Simulation summary

Crystal  Space group  Functional  Mean linear thermal expansion coefficient at 300 K [10⁻⁶/K]  Mean Grüneisen parameter at 300 K  Heat capacity at constant pressure at 300 K [J/(mol K)]  Entropy at 298.15 K [J/(mol K)]  measured
c-BP  -  DFT (PBEsol)  2.842  0.685  29.38  19.954  linear thermal expansion coefficient 3.65 10⁻⁶/K (zincblende), heat capacity 29.6 J/(mol K) (cubic), standard entropy 26.8 J/(mol K) (zincblende, 298.15 K)
Lu2VAsO8  I-4m2  PET-OMAD-S (machine-learned potential)  0.048  0.006  230.0  267.5  -